Calculated properties

DFT-r2SCAN predicts that SrPt2GaSi (P4/nmm, No. 129) has an energy above hull of 35 meV/atom, a cohesive energy of 5.07 eV/atom, a states at Fermi level of 0.54 per eV per atom, an unenhanced Sommerfeld coefficient of 6.40 mJ/(mol K²), a density of 10.04 g/cm³ and a formation energy with spin-orbit coupling of -0.922 eV/atom.